| compound | symmetry | system | theory | remark | result |
|---|---|---|---|---|---|
| BaZn3 | Cmcm, No. 63 | - | r2SCAN meta-GGA | - | shear modulus G 19.9 GPa; modulus of elasticity in tension 51.6 GPa; Poisson's ratio (μ) 0.30; theoretical density 5.81 g/cm³; K 42.7 GPa; universal anisotropy 1.6 |
| LaGeI | P-3m1, No. 164 | - | r²SCAN+rVV10 | - | compression modulus 28 GPa |
| Ho(TeO3)Cl | Pnma, No. 62 | - | r²SCAN+rVV10 | - | compression modulus 51 GPa |
| Ti3AuH3 | Pm-3n, No. 223 | - | r2SCAN meta-GGA | - | orbital-resolved DOS at EF for Ti 3d (eV⁻¹ per Ti atom) 0.71; orbital-resolved DOS at EF for Au 5d (eV⁻¹ per Au atom) 0.11; orbital-resolved DOS at EF for H 1s (eV⁻¹ per H atom) 0.005 |
| Mg2TaAlB8 | P6/mmm | - | DFT (PBEsol) | - | ρ(300 K) 10.2 μΩ-cm |
| AgCN4H4 | P-1 | - | r²SCAN+rVV10 | - | vibrational Helmholtz free energy at 50 K 192 meV per atom; vibrational Helmholtz free energy at 100 K 190 meV per atom; vibrational Helmholtz free energy at 200 K 181 meV per atom; vibrational Helmholtz free energy at 298 K 167 meV per atom; vibrational Helmholtz free energy at 600 K 102 meV per atom; vibrational Helmholtz free energy at 1000 K -23 meV per atom |
| ScZr2N3 | Immm | - | r2SCAN meta-GGA | - | worst-axis resistivity scaling figure of merit ρ0 × λ 12.5 ×10⁻¹⁶ Ω m² |
| MgRh2CuB | P4/mmm | - | r2SCAN meta-GGA | - | CIE L* 76; CIELAB a* 4; color parameter b* -1; C* 4 |
| NbNi2Al3 | P4/mmm, No. 123 | - | GAM | - | frequency of the lowest Γ-point optical mode (negative values denote imaginary frequencies) 138.5 1/cm |
| C22H20CuN4O6 | P-1 | - | r²SCAN+rVV10 | - | shear modulus G 7.4 GPa; modulus of elasticity in tension 19.4 GPa; Poisson's ratio (μ) 0.30; theoretical density 1.68 g/cm³; K 12.6 GPa; universal anisotropy 21 |
| HgZn3Te4 | Pmn21 | (010) surface, ending in HgZnTe over Te | r²SCAN+rVV10 | - | surface energy 0.33 J/m2 |
| LiTaS3 | Pnma, No. 62 | biaxially strained by +3% in the (010) plane | DFT (PBEsol) | - | average electron effective mass 0.60 mₑ |
| cobalt distannide (CoSn2) | Cmce, No. 64 | - | r2SCAN meta-GGA | - | plasma frequency 2.18 eV; Fermi velocity vF (rms) 3.25 ×10⁵ m/s; product of electrical resistivity ρ and carrier mean free path λ 37.5 ×10⁻¹⁶ Ω m²; minimum plasma frequency 1.22 eV; maximum plasma energy ħω_p 2.78 eV; resistivity–mean free path product along the best axis 24.9 ×10⁻¹⁶ Ω m² |
| CH2N5Rb | Pnma, No. 62 | - | r²SCAN+rVV10 | - | energy spacing of the two uppermost valence bands 0.00 eV |
| V5Te8 | C2/m, No. 12 | - | r2SCAN meta-GGA | - | shear modulus G 32 GPa; modulus of elasticity in tension 79 GPa |
| ZnInON | Pca21, No. 29 | 600 K | r2SCAN meta-GGA | - | cutoff frequency for 50% of the phonon heat transport in 100 nm grains 85 1/cm; cutoff frequency for 90% of the phonon heat transport in 100 nm grains 180 1/cm |
| arsenious sulfide (As2S3) | Pnma, No. 62 | - | LDA (VWN) | doubtful | hole effective mass (harmonic mean over directions) 0.787 mₑ |
| CuSeS | Pmn21, No. 31 | - | r2SCAN meta-GGA | - | wavelength of the dip in reflectivity 600 nm; reflectivity at the dip wavelength 17 % |
| La2Rh4ZnSi3 | P-4m2, No. 115 | - | r2SCAN meta-GGA | - | shear modulus G 41.3 GPa; modulus of elasticity in tension 113 GPa; Poisson's ratio (μ) 0.37; theoretical density 7.87 g/cm³; K 146 GPa; universal anisotropy 0.44 |
| AgMg2GaTe4 | I-42m | Te vacancy | r²SCAN+rVV10 with HSE06 band edges | - | (+2/0) level relative to the valence band maximum 0.70 eV; (+2/0) level's depth below the conduction band minimum 1.48 eV |
| ZnAl2(SeO3)4 | Pc | - | r2SCAN meta-GGA | - | average electron effective mass 3.20 mₑ |
| TbWB4 | Pbam | at 600 K | r2SCAN meta-GGA | - | median MFP of heat-carrying phonons 86 nm; median vg of heat-carrying phonons 3.9 km s⁻¹; median relaxation time of heat-carrying phonons 22 ps |
| CdGeAsP | I212121, No. 24 | - | r2SCAN meta-GGA | - | lattice contribution to the thermal conductivity along a at 300 K (Boltzmann transport, r2SCAN functional) 8.38 W m-1 K-1; component of the lattice thermal conductivity tensor along b at 300 K (DFT-r2SCAN, BTE) 8.66 W m-1 K-1; r2SCAN BTE lattice thermal conductivity along c at 300 K 7.91 W m-1 K-1; MFP below which phonons contribute 50% of κ_lat at 300 K (r²SCAN, BTE) 239.8 nm; isotopically pure average lattice thermal conductivity at 300 K (r2SCAN, BTE) 8.47 W m-1 K-1; relative weight of four-phonon processes in the scattering of heat-conducting phonons at 300 K (r2SCAN Boltzmann transport) 11.9 % |
| Y6Rh5Cu | Cmmm, No. 65 | - | r2SCAN meta-GGA | - | shear modulus G 34.4 GPa; modulus of elasticity in tension 93.2 GPa; Poisson's ratio (μ) 0.36; theoretical density 7.66 g/cm³; K 108 GPa; universal anisotropy 0.03 |